DFT results

Compound, Space group, Functional, Remark, Result
LaScGe3, P63/mmc, r²SCAN, -, PDOS(EF) of lanthanum 5d orbitals per eV per atom of La 0.30; PDOS(EF) of lanthanum 4f orbitals per eV per atom of La 0.13; PDOS(EF) of scandium 3d orbitals per eV per atom of Sc 0.99; PDOS(EF) of germanium 4s orbitals per eV per atom of Ge 0.013; PDOS(EF) of germanium 4p orbitals per eV per atom of Ge 0.33
TiRhMnSe₄, Cm, r²SCAN, -, average Bader volume per Mn atom 12.0 Å3; average Bader volume per Rh atom 15.7 Å3; average Bader volume per Ti atom 9.8 Å3; average Bader volume per Se atom 25.2 Å3
Fe₉LaSi₄, I4/mcm, r²SCAN, -, magnetic polarization J 1.33 T; spin polarization at EF -5 %
SrCdICl₃, R3m, DFT-LDA, -, effective mass of electrons 0.49 m_e
Mn₈Ta₃Ti, P3m1, r²SCAN, "metallic, and in good metals electrons carry most of the heat", Pugh ratio (K/G) 0.95; longitudinal speed of sound 5.05 km/s; transverse sound velocity 3.34 km/s; average speed of sound 3.65 km/s; TD 449 K; minimum lattice thermal conductivity 1.1 W m-1 K-1
ScPSe2S2, P-1, r2SCAN+rVV10, -, electron effective mass m* (in-plane) 0.87 m_e; electron DOS effective mass 1.8 m_e; effective density of states in the conduction band at room temperature 6e+19 per cm³; energy separation between the two lowest conduction bands 0.46 eV; effective mass of a hole (m*h) 1.6 m_e; in-plane mh* 1.8 m_e
AuSrBaGe₂Si, Fmmm, r²SCAN, -, Vzz at the Ba nucleus 2.14 ×10²¹ V/m²; barium electric field gradient (EFG) asymmetry parameter 0.70; unsigned quadrupole coupling constant (QCC) of Ba 12.2 MHz; frequency of the uppermost Ba NQR line 6.60 MHz; Vzz at the Sr nucleus -1.57 ×10²¹ V/m²; strontium electric field gradient (EFG) asymmetry parameter 0.66
CaTe, F-43m, Boltzmann equation in r2SCAN+rVV10, -, "relative coherence contribution to the lattice thermal conductivity at room temperature (BTE, r2SCAN) 1.80 %; highest-to-lowest directional ratio of lattice thermal conductivity κl at room temperature obtained by solving the BTE with r2SCAN force constants 1.00; lowest directional κL at room temperature (r2SCAN, phonon BTE) 2.71 W m-1 K-1; average frequency-normalised phonon linewidth at room temperature (Boltzmann transport, r2SCAN) 2.14 %; isotropically averaged lattice contribution to the thermal conductivity at room temperature (vdW-corrected r2SCAN) 2.71 W m-1 K-1"